First-principles data

CaYRu2Si2 (P4mm) by PBEsol+DMFT => γ 8.730 mJ/(mol K²)